orthorhombic RbNi3O6 (space group Cmcm), element: Ni / PET-OMat, harmonic (on a structure that the potential relaxed and DFT didn't) / upper edge divided by lower edge of the lowest-frequency gap in the phonon spectrum computed with a machine-learning force field (1 without a gap): 1 / MLIP zero-point energy E_ZPE: 70.9 meV per atom / vibrational entropy at 298 K from a machine-learning potential: 183 J/(mol K) / harmonic phonon heat capacity at 298 K calculated with a machine-learned potential: 184 J/(mol K) / MLIP-predicted mean nickel phonon frequency: 328 1/cm / rms displacement of Ni along one axis at 298 K from a machine-learned potential: 0.071 angstrom
zincblende ZnS (space group F-43m) / PBEsol / mean linear expansion coefficient α at 300 K: 6.297 ppm/K / Grüneisen parameter at 300 K: 0.777 / constant-pressure heat capacity (Cp) at 300 K: 45.10 J/(mol K) / entropy at 298.15 K: 58.60 J/(mol K); vs observed: linear thermal expansion coefficient = 6.6 10⁻⁶/K (zinc blende, 298 K), Grüneisen parameter = -0.14 (zincblende, low-temperature limit, from thermal expansion), heat capacity = 11 cal/(mol K) (sphalerite, 298 K), standard entropy = 58 J/(mol K) (cubic (α))
tetragonal NaSmNiO4 (space group I4mm) / PBEsol, harmonic, at constant volume / constant-volume heat capacity at 298 K (PBEsol, harmonic approximation): 141.4 J/(mol K)
carobbiite (KF) / LDA / mean linear expansion coefficient α at 300 K: 25.68 ppm/K / Grüneisen parameter at 300 K: 1.509 / constant-pressure heat capacity (Cp) at 300 K: 48.28 J/(mol K) / entropy at 298.15 K: 62.16 J/(mol K); vs observed: linear thermal expansion coefficient = 31.4 10⁻⁶/K (cubic), Grüneisen parameter = 1.45 (298 K, thermal expansion), heat capacity = 11.5 cal/(mol K) (273 K), standard entropy = 66.57 J/(mol K) (298 K)
RbTaF6 (space group Fm-3m) / r2SCAN, harmonic / r2SCAN ratio of the top to the bottom of the first phonon gap (1 if gapless): 1.61 / r2SCAN-calculated energy of zero-point motion: 45.6 meV per atom / entropy of lattice vibrations at 298 K at the r2SCAN level: 297.6 J/(mol K)
anti-CdI2-type Ta2C, at 9 GPa / PBEsol / softest optical mode frequency at q = 0 (negative if unstable): 137.0 1/cm / mean linear expansion coefficient α at 300 K: 3.545 ppm/K / CTE perpendicular to c at 300 K: 3.699 ppm/K / α_c at 300 K: 3.238 ppm/K / Grüneisen parameter at 300 K: 1.343 / constant-pressure heat capacity (Cp) at 300 K: 58.98 J/(mol K); vs observed: Ta2C (P-3m1) at ambient pressure: linear thermal expansion coefficient = 7.8 10⁻⁶/K, heat capacity = 60.95 J/(mol K) (298.15 K)
orthorhombic Cs2AgBi (space group Cmcm) / r2SCAN+rVV10, harmonic / r2SCAN ratio of the top to the bottom of the first phonon gap (1 if gapless): 1.56 / r2SCAN-calculated energy of zero-point motion: 11.2 meV per atom / entropy of lattice vibrations at 298 K at the r2SCAN level: 240.0 J/(mol K)
B2 RuAl (space group Pm-3m) / PBEsol / mean linear expansion coefficient α at 300 K: 7.916 ppm/K / Grüneisen parameter at 300 K: 1.836 / constant-pressure heat capacity (Cp) at 300 K: 45.90 J/(mol K) / entropy at 298.15 K: 50.60 J/(mol K)
orthorhombic Ho2Ni2BeB6 (space group Cmmm), element: Be / a learned potential, harmonic, at constant volume, on a structure that the potential relaxed and DFT didn't / harmonic phonon heat capacity at 298 K calculated with a machine-learned potential: 194 J/(mol K)
monoclinic NaHg2ScO4 (space group C2/m) / PET-MAD, harmonic (on a structure that the potential relaxed and DFT didn't) / upper edge divided by lower edge of the lowest-frequency gap in the phonon spectrum computed with a machine-learning force field (1 without a gap): 1.27 / MLIP zero-point energy E_ZPE: 53.2 meV per atom / vibrational entropy at 298 K from a machine-learning potential: 209.6 J/(mol K) / harmonic phonon heat capacity at 298 K calculated with a machine-learned potential: 164.8 J/(mol K)
tetragonal BaLa2PtO5 (space group P4/mbm) / a learned potential, quasi-harmonic to first order, at constant pressure, on a structure that the potential relaxed and DFT didn't / C_p at 300 K (MLIP): 193.5 J/(mol K)
trigonal Al2BP3 (space group P3m1) / PBEsol / softest optical mode frequency at q = 0 (negative if unstable): 88.17 1/cm / mean linear expansion coefficient α at 300 K: 3.481 ppm/K / CTE perpendicular to c at 300 K: 5.001 ppm/K / α_c at 300 K: 0.440 ppm/K / Grüneisen parameter at 300 K: 0.545 / constant-pressure heat capacity (Cp) at 300 K: 117.18 J/(mol K)